Task: estimate the r²SCAN result for the Nb-Co-Ir-Ga compound NbCoIrGa [F-43m, No. 216].
Answer: sizes of spin moments (with spin-orbit coupling, Co) 1.74 μB, sizes of spin moments (with spin-orbit coupling, Ir) 0.19 μB and net spin moment (with spin-orbit coupling) 1.99 μB per formula unit

Q: What does r²SCAN give for Ge3Si2O25P6 [P-31c, No. 163] (at 300 K)?
A: The median free path (heat carriers) is 22 nm, the median speed (heat carriers) is 3.6 km/s and the median lifetime (heat carriers) is 7.4 ps.